Simulation summary

[r²SCAN+rVV10] KCmSiSe4 [P21]: abs(ms) on Cm (SOC) = 6.62 μ_B